{"compound": "AcCmN2", "space_group": "R-3m", "method": "r2SCAN", "DFT+SOC formation energy [eV per atom]": -1.362, "density of states at the Fermi energy including spin-orbit interaction [per eV per atom]": 0.05}
{"compound": "CeCm4N5", "space_group": "R-3m", "method": "r2SCAN", "DFT+SOC formation energy [eV per atom]": -1.604, "density of states at the Fermi energy including spin-orbit interaction [per eV per atom]": 0.22}